Computed values

Q: What does DFT-LDA give for In4CdAs4S (#160)?
A: The cell volume V (hexagonal axes, 30 atoms) is 811.5 Å³ and the volume per atom is 27.05 Å³.

Task: estimate the HISS result for AuAg2LiNa2C6 (#5).
Answer: cell volume V (24 atoms) 482.9 Å³

Task: estimate the r2SCAN meta-GGA result for HfAg5 (P4/mmm).
Answer: cell volume V (6 atoms) 107.8 Å³

Q: What does DFT (PBEsol) give for GaCd2AgS4 (#121)?
A: The cell volume V (Z = 2) is 365.2 Å³.

Task: estimate the SevenNet-l3i5 (machine-learned potential) result for CdSiTeO6 (#149).
Answer: cell volume V (Z = 1) 107.1 Å³

Q: What does r2SCAN meta-GGA give for La3PdAl3Si2 (P-62m)?
A: The cell volume V (Z = 1) is 200.9 Å³ and the volume per atom is 22.32 Å³.

Q: What does r2SCAN meta-GGA give for CrNbSi3C5 (#156)?
A: The cell volume V is 113.0 Å³ and the number of atoms in the cell is 10.

Q: What does vdW-DF3-opt1 give for CuPd2V (#123)?
A: The cell volume V is 53.83 Å³ and the number of formula units Z is 1.

Task: estimate the r2SCAN meta-GGA result for Ru3Sc5 (#193).
Answer: cell volume V (16 atoms) 301.1 Å³

Q: What does r2SCAN meta-GGA give for Zn3Rh4Nb (#123)?
A: The cell volume V (8 atoms) is 111.1 Å³.

Task: estimate the DFT (PBEsol) result for Ru3CoAl4 (Cmmm).
Answer: cell volume V 204.1 Å³ and number of formula units Z 2

Q: What does r2SCAN meta-GGA give for TaBSi2 (#156)?
A: The cell volume V is 54.92 Å³ and the number of atoms in the cell is 4.